Simulation summary

Calculations on Sc2Ni3Si4 (Cmce) with DFT (r2SCAN) yield an energy above hull of 25 meV/atom, a cohesive energy of 5.29 eV/atom, a states at Fermi level of 0.46 per eV per atom, an unenhanced Sommerfeld coefficient of 9.81 mJ/(mol K²) and a density of 5.20 g/cm³.
With DFT (r2SCAN), we obtain for Nb₂VAu₂ (I4/mmm, tetragonal) an energy above hull of 30 meV/atom, a cohesive energy of 5.02 eV/atom, a states at Fermi level of 0.77 per eV per atom, an unenhanced Sommerfeld coefficient of 9.10 mJ/(mol K²), a density of 12.48 g/cm³ and a formation energy with spin-orbit coupling of -0.164 eV/atom.
With DFT (r2SCAN), we obtain for Hf₂PSe (R3m, rhombohedral) an energy above hull of 107 meV/atom, a cohesive energy of 5.95 eV/atom, a states at Fermi level of 0.56 per eV per atom, an unenhanced Sommerfeld coefficient of 5.24 mJ/(mol K²), a density of 10.28 g/cm³ and a formation energy with spin-orbit coupling of -1.282 eV/atom.
Calculations on TiNi₄Rh (F4̄3m, cubic) with DFT (r2SCAN) yield an energy above hull of 83 meV/atom, a cohesive energy of 5.08 eV/atom, a states at Fermi level of 0.89 per eV per atom, an unenhanced Sommerfeld coefficient of 12.54 mJ/(mol K²) and a density of 9.01 g/cm³.
With r2SCAN+U, we obtain for Cs₃NaPu₂Br₉ (P3̄m1, trigonal) an energy above hull of 0.0 meV/atom, a states at Fermi level of 0.44 per eV per atom, an unenhanced Sommerfeld coefficient of 15.6 mJ/(mol K²), a density of 4.58 g/cm³ and a states at Fermi level with spin-orbit coupling of 0.49 per eV per atom.
With DFT (r2SCAN), we obtain for V₂MoIr (P4/mmm, tetragonal) an energy above hull of 59 meV/atom, a cohesive energy of 5.90 eV/atom, a states at Fermi level of 0.99 per eV per atom, an unenhanced Sommerfeld coefficient of 9.32 mJ/(mol K²), a density of 11.58 g/cm³ and a formation energy with spin-orbit coupling of -0.377 eV/atom.
Calculations on Zr₁₀Ga₃Sb₃ (P6̄2m, hexagonal) with DFT (r2SCAN) yield an energy above hull of 23 meV/atom, a cohesive energy of 5.29 eV/atom, a states at Fermi level of 0.47 per eV per atom, an unenhanced Sommerfeld coefficient of 17.8 mJ/(mol K²), a density of 7.21 g/cm³ and a formation energy with spin-orbit coupling of -0.727 eV/atom.
With DFT (r2SCAN), we obtain for BaPd₄Ga₆ (P6̄m2, hexagonal) an energy above hull of 56 meV/atom, a cohesive energy of 3.81 eV/atom, a states at Fermi level of 0.31 per eV per atom, an unenhanced Sommerfeld coefficient of 8.0 mJ/(mol K²) and a density of 8.28 g/cm³.
Calculations on K₃Ag₂MnCl₈ (P3̄m1, trigonal) with r2SCAN+U+rVV10 yield an energy above hull of 92 meV/atom, a states at Fermi level of 0.12 per eV per atom, an unenhanced Sommerfeld coefficient of 4.1 mJ/(mol K²) and a density of 2.94 g/cm³.
Calculations on Co₂NiGa₄ (I4/mmm, tetragonal) with DFT (r2SCAN) yield an energy above hull of 57 meV/atom, a cohesive energy of 3.86 eV/atom, a states at Fermi level of 0.43 per eV per atom, an unenhanced Sommerfeld coefficient of 7.07 mJ/(mol K²) and a density of 8.27 g/cm³.
With DFT (r2SCAN), we obtain for YbPtZn (Pnma, orthorhombic) an energy above hull of 0.0 meV/atom, a cohesive energy of 4.04 eV/atom, a states at Fermi level of 0.65 per eV per atom, an unenhanced Sommerfeld coefficient of 4.62 mJ/(mol K²), a density of 12.57 g/cm³ and a formation energy with spin-orbit coupling of -0.983 eV/atom.
Calculations on Ca₂PtGa₃ (P6₃/mmc, hexagonal) with DFT (r2SCAN) yield an energy above hull of 16 meV/atom, a cohesive energy of 3.84 eV/atom, a states at Fermi level of 0.33 per eV per atom, an unenhanced Sommerfeld coefficient of 4.68 mJ/(mol K²), a density of 7.01 g/cm³ and a formation energy with spin-orbit coupling of -0.774 eV/atom.
Calculations on SnNb4Se8 (C2/m) with r2SCAN+rVV10 yield an energy above hull of 24 meV/atom, a cohesive energy of 4.94 eV/atom, a states at Fermi level of 0.48 per eV per atom, an unenhanced Sommerfeld coefficient of 14.6 mJ/(mol K²), a density of 6.37 g/cm³ and a formation energy with spin-orbit coupling of -0.927 eV/atom.
With DFT (r2SCAN), we obtain for Sc₂Au₂Al (P4/mbm, tetragonal) an energy above hull of 74 meV/atom, a cohesive energy of 4.46 eV/atom, a states at Fermi level of 0.61 per eV per atom, an unenhanced Sommerfeld coefficient of 7.15 mJ/(mol K²), a density of 8.74 g/cm³ and a formation energy with spin-orbit coupling of -0.800 eV/atom.
With DFT (r2SCAN), we obtain for Zr4NiSi4 (C2/m) an energy above hull of 7 meV/atom, a cohesive energy of 6.09 eV/atom, a states at Fermi level of 0.56 per eV per atom, an unenhanced Sommerfeld coefficient of 11.88 mJ/(mol K²) and a density of 5.92 g/cm³.
Calculations on CaLaN (P3m1, trigonal) with r2SCAN+rVV10 yield an energy above hull of 106 meV/atom, a cohesive energy of 4.70 eV/atom, a states at Fermi level of 0.65 per eV per atom, an unenhanced Sommerfeld coefficient of 4.62 mJ/(mol K²) and a density of 4.42 g/cm³.